| formula | space group | expt. | theory | remark | result |
|---|---|---|---|---|---|
| P63/mmc GaS(0001) on P42/nmc HfO2(101) | - | - | r²SCAN+rVV10 with HSE06 band edges | - | valence band offset Ev(film) − Ev(substrate) 1.55 eV; conduction band offset Ec(film) − Ec(substrate) -2.47 eV |
| Na2BeGeO4 | P21/c | - | r2SCAN meta-GGA | - | elastic constant C44 46.9 GPa; elastic constant C55 55.7 GPa; elastic constant C66 57.1 GPa; elastic constant C15 3.5 GPa; elastic constant C25 -5.0 GPa; elastic constant C35 8.0 GPa |
| YCu2Ga3 | P6/mmm | - | PET-MAD-S 1.6 (machine-learned potential) | - | elastic tensor component C44 48.80 GPa; νH 0.258; polycrystalline longitudinal elastic wave velocity vl 4.537 km/s; transverse acoustic velocity vT in polycrystalline form 2.590 km/s; Debye temperature from elastic wave velocities 339.1 K |
| LaYO3(100) [Pnma]/Ge3N4(10-10) [P31c] heterojunction | - | - | r²SCAN+rVV10 with HSE06 band edges | - | valence band offset Ev(film) − Ev(substrate) -1.27 eV; conduction band offset Ec(film) − Ec(substrate) 1.26 eV |
| Ta10SiGe | C2/m | - | PET-OMat-S (machine-learned potential) | - | incompressibility 184 GPa |
| WP2 on c-BN(110) | - | - | r²SCAN with HSE06 band edges | this method failed its lab check | n-type SBH 3.16 eV; p-type SBH 2.62 eV |
| NaTlInCl3 | P21/m | - | r²SCAN+rVV10 | - | E_f -1.40 eV/atom |
| diamond-cubic Ge | Fd-3m | bulk modulus = 74.9 GPa (298 K) | B3LYP | - | incompressibility 61 GPa |